At the DFT (r2SCAN) level, intermetallic Pt$_4$CuSn [C2/m] shows a computed SOC-corrected band gap of 0.00 eV.
According to r²SCAN+rVV10, europium gold chloride (EuAu$_2$Cl$_8$) [I422] has a computed SOC-corrected band gap of 0.00 eV.
According to r²SCAN+rVV10, cobalt manganese telluride (Co$_2$MnTe$_3$) [P2$_1$/m] has a computed SOC-corrected band gap of 0.00 eV.
At the DFT (r2SCAN) level, strontium lanthanum iridium oxide (Sr$_2$LaIrO$_6$) [P2$_1$/c] shows a computed SOC-corrected band gap of 0.00 eV.
According to hybrid DFT (HSE06), K2Tl2Te2Se [C2/m] has a computed SOC-corrected band gap of 0.00 eV.
At the hybrid DFT (HSE06) level, Th$_7$BiYBa$_{23}$S$_{56}$ [Cm] shows a computed SOC-corrected band gap of 1.91 eV.
According to r²SCAN+rVV10, thallium lanthanum indium sulfide (Tl$_4$La$_3$InS$_8$) [R$\bar{3}$m] has a computed SOC-corrected band gap of 0.22 eV.
At the DFT (r2SCAN) level, intermetallic MnIr$_3$ [C2/m] shows a computed SOC-corrected band gap of 0.00 eV.
At the B3LYP level, TiBe$_8$Zn$_8$Ge$_{15}$N$_{32}$ [P$\bar{4}$] shows a computed SOC-corrected band gap of 4.19 eV, a crystal density of 5.38 g/cm3 and a decomposition energy (negative if stable) of 52 meV/atom.
According to r²SCAN+rVV10, SnAs$_2$Te$_4$ [Cmcm] has a computed SOC-corrected band gap of 0.00 eV.
At the hybrid DFT (HSE06) level, a statistically disordered mixed crystal of CdSe$_{1-x}$Te$_x$ (x = 0.75) [P6$_3$mc] shows a computed SOC-corrected band gap of 1.26 eV and a computed band gap bowing parameter of 0.63 eV.
At the r²SCAN+rVV10 level, LaY5Te6 [C2/m] shows a computed SOC-corrected band gap of 0.00 eV.
At the DFT (r2SCAN) level, Y3Pt4Sn4 [Immm] shows a computed SOC-corrected band gap of 0.00 eV.
According to DFT (r2SCAN), intermetallic Rh$_7$PtGa$_4$ [P$\bar{1}$] has a computed SOC-corrected band gap of 0.00 eV.
According to hybrid DFT (HSE06), intermetallic CsK$_2$Au$_3$ [P4/mmm] has a computed SOC-corrected band gap of 0.00 eV.
According to DFT (r2SCAN), RuAcPN [P4/nmm] has a computed SOC-corrected band gap of 0.00 eV.
According to DFT (r2SCAN), La3Ir2Si3 [Cmcm] has a computed SOC-corrected band gap of 0.00 eV.
At the DFT (r2SCAN) level, Ca2CrPt7P3 [I-4m2] shows a computed SOC-corrected band gap of 0.00 eV.
At the DFT (r2SCAN) level, Ti3NbSn2 [Cmmm] shows a computed SOC-corrected band gap of 0.00 eV.
At the DFT (r2SCAN) level, intermetallic Ti$_{12}$In$_3$Bi [Pmmm] shows a computed SOC-corrected band gap of 0.00 eV.
According to DFT (r2SCAN), intermetallic TiPtZnAl [F$\bar{4}$3m] has a computed SOC-corrected band gap of 0.00 eV.
At the DFT (r2SCAN) level, chromium nickel antimonide (CrNiSb$_2$) [P$\bar{3}$m1] shows a computed SOC-corrected band gap of 0.00 eV.
At the hybrid DFT (HSE06) level, a statistically disordered mixed crystal of AgIn(Se$_{1-x}$S$_x$)$_2$ (x = 0.896) [I$\bar{4}$2d] shows a computed SOC-corrected band gap of 1.40 eV and a computed band gap bowing parameter of 0.05 eV.